Computed values

low-cristobalite AlPO4 in C2221 / r2SCAN meta-GGA / maximum electro-optic figure of merit n³r: 1.05 pm/V / maximum n³r/ε with ε along the applied field: 0.27 pm/V